{"compound": "ScRuGa₅", "space_group": "P4/mmm, No. 123", "system": "neutral V_Sc center, 28-atom cell", "method": "r²SCAN+D3(BJ)", "DOS within ~0.4 eV of E_F [states/eV per atom]": 0.378}
{"compound": "As₆Se₉₄ glass", "method": "r²SCAN+rVV10", "remark": "a learned potential made the glass", "mass density [g/cm^3]": 4.212, "elastic modulus (E) [GPa]": 11.558, "mean number of nearest neighbours": 2.063, "average bond length [Å]": 2.367, "formation energy per atom [eV per atom]": 0.078}
{"compound": "orthorhombic Cu₂CdGeS₄", "system": "V_Ge center", "method": "HSE06 hybrid DFT", "(2+/+) level relative to the valence band maximum [eV]": 0.27, "(2+/+) level's depth below the conduction band minimum [eV]": 1.41, "(2−/3−) level relative to the valence band maximum [eV]": 1.59}
{"compound": "Zn₃(TeO₃)₂Cl₂", "space_group": "C2/m, No. 12", "method": "r²SCAN+rVV10", "n(Zn 3d) per atom summed over filled states": 9.9, "normalized first moment of the occupied Zn 3d projected density of states about the VBM [eV]": -4.77, "n(Te 5s) per atom summed over filled states": 1.3, "normalized first moment of the occupied Te 5s projected density of states about the VBM [eV]": -8.74, "n(Te 5p) per atom summed over filled states": 1.9, "normalized first moment of the occupied Te 5p projected density of states about the VBM [eV]": -4.54}
{"compound": "ScTaPt6", "space_group": "P4/mmm", "method": "r2SCAN meta-GGA", "remark": "metallic, and in good metals electrons carry most of the heat", "B/G": 2.09, "longitudinal sound velocity [km s⁻¹]": 4.68, "speed of sound (transverse waves) [km s⁻¹]": 2.53, "v_m [km s⁻¹]": 2.83, "Debye temperature T_D [K]": 336, "glass limit of κ_lat [W/m-K]": 0.86}
{"compound": "Mn₂Co₂CuSb₂", "space_group": "P4̄m2, No. 115", "method": "r2SCAN meta-GGA", "modulus of elasticity in shear [GPa]": 56, "elastic modulus (E) [GPa]": 143}
{"compound": "Cs₃B₆H₁₂Se₄Br (112̄0)", "space_group": "P6₃mc, No. 186", "system": "top layer Cs, then 2 H and B₂H₂Se", "method": "r2SCAN meta-GGA", "specific surface energy [J/m2]": 0.18}
{"compound": "Te₃₃.₃₃O₆₆.₆₇ glass", "system": "Oᵢ center, mean over sites", "method": "HSE06 hybrid DFT", "remark": "this method missed its lab check; a learned potential made the glass; only 2 of 6 sites gave a value", "E_t − E_V, vertical transition -2 → -1 [eV]": 0.10, "vertical (Franck–Condon) -2 → -1 transition level below the CBM [eV]": 3.84}
{"compound": "CaPd₂SbH", "space_group": "Cmcm, No. 63", "method": "r2SCAN meta-GGA", "N(E_F) including spin-orbit coupling [per eV per atom]": 0.28}
{"compound": "HfFe₆Sn₆", "space_group": "P6/mmm, No. 191", "method": "r2SCAN meta-GGA", "ħω_p [eV]": 1.23, "Fermi velocity v_F (rms) [×10⁵ m/s]": 2.09, "λ × ρ_0 [×10⁻¹⁶ Ω m²]": 83.3, "smallest intraband plasma frequency [eV]": 1.16, "maximum plasma frequency [eV]": 1.36, "ρλ along the most favorable axis [×10⁻¹⁶ Ω m²]": 71.4}
{"compound": "RhGe₁₃Si₁₇P", "space_group": "Pm, No. 6", "method": "r2SCAN meta-GGA", "electric field gradient V_zz at Rh [×10²¹ V/m²]": 11.5, "asymmetry parameter of the electric field gradient at Rh": 0.49, "electric field gradient V_zz at P [×10²¹ V/m²]": -3.85, "asymmetry parameter of the electric field gradient at P": 0.57}
{"compound": "VCrPd", "space_group": "P4/nmm, No. 129", "method": "r²SCAN+SOC", "orbital magnetic moment of vanadium with spins along c [Bohr magnetons]": -0.006, "orbital magnetic moment of palladium with spins along c [Bohr magnetons]": 0.017, "V orbital moment for magnetization along the a axis [Bohr magnetons]": -0.006, "Pd orbital moment for magnetization along the a axis [Bohr magnetons]": 0.014}
{"compound": "Mg₂Te₂O₇", "space_group": "Cm, No. 8", "method": "r2SCAN meta-GGA", "electric field gradient V_zz at Mg [×10²¹ V/m²]": -1.00, "asymmetry parameter of the electric field gradient at Mg": 0.31, "magnitude of e²qQ/h at the Mg site [MHz]": 4.82, "highest ν_NQR(Mg) [MHz]": 1.42}
{"compound": "Ti₆VMn₆Fe₂Ga₂Si", "space_group": "C2/m, No. 12", "method": "r2SCAN meta-GGA", "electronic DOS g(E_F) [per eV per atom]": 0.70}
{"compound": "wurtzite BP", "system": "V_P center, in the growth that favours it most", "method": "r²SCAN with HSE06 band edges", "ΔH_f (E_F = E_VBM + E_g/2) [eV]": 4.34}
{"compound": "SrCu2O2", "space_group": "I41/amd", "system": "interstitial Sr, in the growth that favours it most", "method": "r²SCAN with HSE06 band edges", "remark": "further charges may be stable", "ΔH_f (E_F = E_VBM + E_g/2) [eV]": 3.02}
{"compound": "Ti₂GeWN₆", "space_group": "P2₁/c, No. 14", "method": "r2SCAN meta-GGA", "ρ [g/cm^3]": 6.32, "cohesion energy [eV per atom]": 5.82}
{"compound": "AlNbO₄(001) on a LaSeF(101̄0) substrate", "method": "r²SCAN+rVV10", "work of separation (WoS) [J/m2]": 0.55, "minimum distance across the interface d_min [Å]": 1.81, "interfacial dipole shift [eV]": 0.21}
{"compound": "Tl2TeAt4", "space_group": "I4/mmm", "method": "r²SCAN+rVV10", "electron density-of-states effective mass [mₑ]": 1.2, "conduction-band effective DOS at room temperature [cm⁻³]": 3.3e+19, "gap to the next-higher conduction band [eV]": 1.34, "valence-band hole effective mass [mₑ]": 1.6, "m*_DOS,h [mₑ]": 1.5, "effective valence band density of states (300 K) [cm⁻³]": 4.5e+19}
{"compound": "ZnTa₂O₆", "space_group": "Pbcn, No. 60", "system": "V_Zn center", "method": "r²SCAN with HSE06 band edges", "number of unpaired electrons in the +3 charge state": 1, "number of unpaired electrons in the +2 charge state": 0.00, "number of unpaired electrons in the -2 charge state": 0.00}
{"compound": "RbAgPtF6", "space_group": "P312", "method": "r2SCAN meta-GGA", "C11 [GPa]": 44.8, "C12 [GPa]": 35.3, "C13 [GPa]": 17.2, "C33 [GPa]": 19.2, "C44 [GPa]": 11.4, "C15 [GPa]": -3.4}
{"compound": "Na₃Ag₂IrO₆", "space_group": "C2/m, No. 12", "method": "HSE06 hybrid DFT", "calculated minimum direct energy gap [eV]": 0.17}
{"compound": "ordered Ge₀.₄₃₇₅Si₀.₅₆₂₅", "space_group": "Pm, No. 6", "system": "at 300 K", "method": "r2SCAN meta-GGA", "median mean free path of heat-carrying phonons [nm]": 650, "median group velocity of heat-carrying phonons [km s⁻¹]": 3.3, "median phonon lifetime (heat-carrying modes) [ps]": 170}
{"compound": "Rb₃AsSe₄", "space_group": "Pnma, No. 62", "method": "r²SCAN+rVV10", "effective hole mass parallel to b [mₑ]": 2.6, "hole eff. mass (a direction) [mₑ]": 4.7, "c-axis hole effective mass [mₑ]": 5.0}
{"compound": "CuPtNi₂Al₂", "space_group": "Amm2, No. 38", "system": "+1.6% uniaxial strain along [001]", "method": "EAM (force field)", "ΔE vs. the undeformed cell [meV atom⁻¹]": 0.742, "σ (uniaxial, tension positive) [GPa]": 1.171}
{"compound": "BiTeF", "space_group": "P63mc", "system": "+1% biaxial strain in the (0001) plane", "method": "DFT (PBEsol)", "mean atomic volume [Å3/atom]": 26.9}
{"compound": "hexagonal RbMgF₃", "system": "S_F center, site 12k at 0.17 0.33 0.58", "method": "r²SCAN with HSE06 band edges", "remark": "further charges may be stable", "(3+/2+) level's depth below the conduction band minimum [eV]": 8.35, "(2+/+) level relative to the valence band maximum [eV]": 1.83, "(2+/+) level's depth below the conduction band minimum [eV]": 7.47, "(+/0) level relative to the valence band maximum [eV]": 2.84, "(+/0) level's depth below the conduction band minimum [eV]": 6.45}
{"compound": "monoclinic HfO₂(101̄)/Ag₃PS₄(110) interface", "method": "r²SCAN+rVV10 with HSE06 band edges", "valence band offset ΔE_v (positive if lower in Ag₃PS₄) [eV]": -2.02, "conduction band offset ΔE_c (positive if lower in Ag₃PS₄) [eV]": 1.35}
{"compound": "CeRhAs", "space_group": "Pnma, No. 62", "method": "r²SCAN+rVV10", "atomization energy per atom [eV per atom]": 5.65}
{"compound": "Au2SiSe3", "space_group": "P21/c", "method": "r2SCAN meta-GGA", "enthalpy of formation [eV per atom]": -0.20}
{"compound": "RbTbO₂", "space_group": "R3̄m, No. 166", "method": "HSE06 hybrid DFT", "remark": "4f levels left out", "calculated band gap E_g [eV]": 5.04}
{"compound": "La₃Pd₄Ag₂", "space_group": "C2/m, No. 12", "method": "r2SCAN meta-GGA", "ħω_p [eV]": 2.85, "Fermi velocity v_F (rms) [×10⁵ m/s]": 3.74, "λ × ρ_0 [×10⁻¹⁶ Ω m²]": 24.2, "smallest intraband plasma frequency [eV]": 2.37, "maximum plasma frequency [eV]": 3.16, "ρλ along the most favorable axis [×10⁻¹⁶ Ω m²]": 20.7}